Computed values

When W2CuPt (Pmmm) is calculated with r2SCAN+rVV10, the unit cell volume is 57.60 Å³, the number of formula units Z is 1 and the volume per atom is 14.40 Å³.